Computed values

When PdCaTeO<sub>6</sub> (space group P-31c) (at 600 K) is calculated with DFT (r2SCAN), the median phonon mean free path for heat conduction is 19 nm, the median heat-carrier speed is 2.9 km s⁻¹ and the median lifetime of heat-carrying phonons is 5.6 ps.

When C<sub>12</sub>H<sub>21</sub>NO<sub>2</sub> (space group P-1) is calculated with hybrid DFT (HSE06), the theoretical band gap E<sub>g</sub> is 4.2 eV.

When smithsonite (ZnCO3) (space group R-3c) is calculated with PBE0, the modulus of elasticity in shear (isotropic) is 55.3 GPa, the E (polycrystalline average) is 145 GPa, the ν<sub>iso</sub> is 0.312, the stiffness matrix element C11 is 256 GPa, the stiffness matrix element C12 is 115 GPa and the stiffness matrix element C13 is 77.2 GPa.

We ran DFT (r2SCAN) on RbZnBP2O8 (space group P-1) and found that its electron effective mass along a direction 7° from [111] is 0.54 m_0, its conduction-band effective mass at 18° to the b direction is 0.56 m_0 and its electron effective mass along a direction 18° from [10−1] is 0.62 m_0.

When Al<sub>2</sub>Ni<sub>5</sub>Cu (space group I4/mmm) is calculated with PBEsol+DMFT, the largest long-lived d-shell local moment in the paramagnetic state is 0.134 Bohr magnetons, the instantaneous d-shell moment (maximum over sites) is 1.003 Bohr magnetons and the mass enhancement m*/m is 1.509.

We ran hybrid DFT (HSE06) on IrSrTeO<sub>6</sub>(10-10) (space group P312) (outermost layer Te, subsurface 2 O, from the bulk band edges) and found that its surface ionization energy is 6.1 eV.

When Cu<sub>3</sub>Pt<sub>2</sub>Fe<sub>2</sub> (space group C2/m) is calculated with r2SCAN + spin-orbit coupling, the anisotropy constant K is 1.99 MJ/m³, the magnetocrystalline anisotropy energy is 0.56 meV per magnetic atom, the anisotropy field B<sub>a</sub> is 5.7 T, the magnetic hardness parameter √(K/(μ₀M_s²)) is 1.79, the upper limit of the energy product is 154 kJ/m³ and the magnetic polarization J (spin only) is 0.88 T.

When In<sub>3</sub>Ni<sub>12</sub>Fe (space group P4/mmm) is calculated with DFT (r2SCAN), the minimum Fe–Ni interatomic distance is 2.46 Å, the nearest-neighbour spacing d(Ni–Ni) is 2.46 Å and the minimum Ni–In interatomic distance is 2.59 Å.

When the (111) surface of La3Si6N11 (space group P4bm) (ending in 2 N over 2 Si, from the bulk band edges) is calculated with DFT (r2SCAN), the surface electron affinity (EA) is 2.4 eV.

When PdCa<sub>2</sub> (space group Pnma) is calculated with DFT (r2SCAN), the ⟨ε<sub>2</sub>^inter⟩ (800–2500 nm) is 34.

When Y2CrMnSi2C (space group Cm) is calculated with DFT (r2SCAN), the Y 4d orbital occupancy per atom is 2.1, the Cr 3d orbital occupancy per atom is 5.1, the Cr 3d-band center vs. E<sub>F</sub> (occupied states) is -2.19 eV, the Mn 3d orbital occupancy per atom is 5.7, the Mn 3d-band center vs. E<sub>F</sub> (occupied states) is -2.65 eV and the Si 3p orbital occupancy per atom is 3.1.

We ran DFT (r2SCAN) on CaSr<sub>7</sub> (space group P-6m2) and found that its ΔE<sub>f</sub> is 0.0 eV atom⁻¹.

When barium triselenide (BaSe<sub>3</sub>) (space group P-42<sub>1</sub>m) is calculated with DFT (r2SCAN) (remark: signs depend on the cell's orientation), the SHG tensor component d<sub>14</sub> is -7.42 pm/V.

When Bi<sub>2</sub>Sb<sub>2</sub>Se<sub>3</sub>Te<sub>3</sub> (space group R3m) is calculated with r2SCAN+rVV10, the mean atomic volume is 31 Å^3/atom.

When Eu<sub>2</sub>Ca<sub>2</sub>As<sub>2</sub>O (space group Cmm2) (2 + 2 superlattice) is calculated with DFT-PBEsol, the ΔE<sub>f</sub> is -1.7 eV atom⁻¹.

When half-Heusler PdMgSb is calculated with DFT (r2SCAN), the plasma frequency ω<sub>p</sub> is 6.3 eV, the root mean square electron velocity on the Fermi surface is 0.89 ×10⁶ m/s, the sum of the spin-up and spin-down DOS at the Fermi energy is 0.40 per eV per atom, the dimensionless electron–phonon coupling (EPC) strength λ is 0.35, the electron–phonon transport coupling constant λ<sub>tr</sub> is 0.35 and the phonon energy at which the cumulative transport electron-phonon coupling reaches half its total is 15 meV.